First-principles data

At the r2SCAN level, β-indium(II) selenide shows a temperature coefficient of the conduction band edge at 300 K (fixed lattice) of -0.26 meV/K, a CBM ZPR (fixed lattice) of -25 meV and a phonon-induced CBM shift at T = 300 K in a fixed cell of -90 meV.
At the r2SCAN level, Cu$_{2}$BaTe$_{2}$ (space group #62) shows a temperature coefficient of the conduction band edge at 300 K (fixed lattice) of -0.11 meV/K, a CBM ZPR (fixed lattice) of -18 meV and a phonon-induced CBM shift at T = 300 K in a fixed cell of -45 meV.